Computed values

MgAl2S4 (R-3m) | r²SCAN+rVV10 | net spin moment: 0.00 Bohr magnetons per atom